Calculated properties

Task: estimate the r2SCAN+rVV10 result for PaCs5Se5 (C2).
Answer: nearest-neighbour bond length d(Pa–Se) 2.70 Å and nearest-neighbour bond length d(Cs–Se) 3.46 Å

Q: What does r2SCAN give for CePt4In (F-43m)?
A: The d_NN(Pt–Pt) is 2.68 Å, the nearest-neighbour bond length d(Ce–Pt) is 3.16 Å and the nearest-neighbour bond length d(Pt–In) is 3.16 Å.